Rb3FeS3 (space group P21/c)
functional: r2SCAN+rVV10 shifted to the HSE06 gap
direct-transition absorption onset at α = 1 × 10⁴ cm⁻¹: 2.90 eV
theoretical excess of the optical onset over the energy gap: 0.02 eV
direct-transition absorption onset at α = 10 × 10⁴ cm⁻¹: 3.14 eV
α at 589 nm (direct transitions only): 0.00 per μm
ideal PCE at 0.5 μm absorber thickness (direct transitions only): 5.7 %

Mg2CdAs2 (space group Fdd2)
functional: r2SCAN+rVV10
volume per atom: 23.4 Å³ per atom

CdThTeO6 (space group P-31c)
functional: r2SCAN
number of 5s electrons per tellurium atom in filled states: 0.7
occupied Te 5s band center relative to the valence band maximum: -8.99 eV
number of 5p electrons per tellurium atom in filled states: 1.2
occupied Te 5p band center relative to the valence band maximum: -5.04 eV
number of 2p electrons per oxygen atom in filled states: 5.0
occupied O 2p band center relative to the valence band maximum: -2.15 eV

C16H16CdO10S (space group C2), holes
functional: HSE06+SOC
remark: The holes are so heavy that they may hop rather than move in bands, which the calculation assumes
thermoelectric power at 900 K and a carrier density of 1e+18 cm⁻³: 734 μV K⁻¹
thermoelectric power at 900 K and a carrier density of 1e+19 cm⁻³: 535 μV K⁻¹
thermoelectric power at 900 K and a carrier density of 1e+20 cm⁻³: 335 μV K⁻¹
thermoelectric power at 900 K and a carrier density of 1e+21 cm⁻³: 120 μV K⁻¹

C16H16N4OS (space group P-1)
functional: r2SCAN+rVV10
electron effective mass in a direction tilted 4 degrees from the a axis: 3.6 m₀
effective electron mass along a direction 6° from [010]: 5.7 m₀
electron effective mass m_e* at 5° from the (001) normal: 45 m₀

TiIrBi (space group F-43m)
functional: r2SCAN+SOC
valence-band Δ_SO: 0.54 eV
energy separation of the spin-split valence bands: 0.00 meV
spin splitting of the conduction band: 0.00 meV

WGe2 (space group I4/mmm), electrons
functional: r2SCAN+SOC
remark: The undoped crystal's own electrons and holes change the coefficient by 10 μV/K or more up to 10²¹ per cm³ at 300 K, up to 10²¹ at 600 K and up to 10²¹ at 900 K, and the second set's often at heavier doping and lower temperature too. Those values hang on the overlap, and on giving electrons and holes the same relaxation time. HSE06 gives these bands no gap
peak relaxation-time-normalized power factor at room temperature: 9.0 ×10¹⁰ W/(m K² s)
peak relaxation-time-normalized power factor at 600 K: 19 ×10¹⁰ W/(m K² s)
peak relaxation-time-normalized power factor at 900 K: 27 ×10¹⁰ W/(m K² s)

C12H10CdN2O8 (space group P2/c), small hole polaron
functional: r2SCAN+rVV10
energy gain upon self-trapping: 0.19 eV
level energy relative to the VBM (E − E_VBM): 0.49 eV
lattice distortion energy: 0.30 eV